Simulation summary

Cd<sub>2</sub>SeTe (P-4m2, tetragonal), gap: G0W0, wavelength: 589, thickness: 500 by r²SCAN with spin-orbit coupling, by independent particles and with the shift to G0W0's gap, at long wavelengths -> long-wavelength refractive index (IPA + SOC) 2.55, zero-frequency IPA birefringence including spin–orbit interaction 0.007